Crystal & Space group & Method & Unit cell volume (40 atoms) [Å³] & Volume per atom [Å³] \\
\hline
orthorhombic CsGaGe2O6 & C222_1 & DFT (r2SCAN) & 715.2 & 17.88 \\